Simulation summary

Al₃AsSb₂ in I-4m2 | SCAN | conventional cell volume (Z = 2): 325.0 Å³
AlPdMg₄ in I422 | EAM (force field) | conventional cell volume: 247.0 Å³ | number of formula units Z: 2 | volume per atom: 20.58 Å³
half-Heusler PtGdSb | CHGNet 0.3.0 (machine-learned potential) | conventional cell volume: 295.6 Å³ | number of atoms in the cell: 12 | volume per atom: 24.64 Å³
NbTiCAs in P-6m2 | rVV10 | conventional cell volume (Z = 2): 114.2 Å³
Zr2Ga in I4/mcm | vdW-DF-cx | conventional cell volume (12 atoms): 237.7 Å³
AlGaO₃ in R3c | MACE-MPA-0 (machine-learned potential) | conventional cell volume (hexagonal axes): 279.4 Å³ | number of atoms in the cell: 30
PtCo₂Mn in Pmm2 | PBE | conventional cell volume: 51.08 Å³ | number of atoms in the cell: 4
CdLi₂SiS₂Se₂ in C2 | HSE06 | conventional cell volume (16 atoms): 354.2 Å³ | volume per atom: 22.14 Å³
Cr2VWO8 in Immm | PBE+U | conventional cell volume (Z = 2): 253.7 Å³
TiCrO₃ in Cc | r²SCAN+U | conventional cell volume: 204.8 Å³ | number of formula units Z: 4
Tl3InH4S4 in P1 | rVV10 | conventional cell volume: 284.6 Å³ | number of atoms in the cell: 12 | volume per atom: 23.71 Å³
Al₂W₃Nb₃ in R32 | PET-OMAD-S (machine-learned potential) | conventional cell volume (hexagonal axes): 385.2 Å³ | number of formula units Z: 3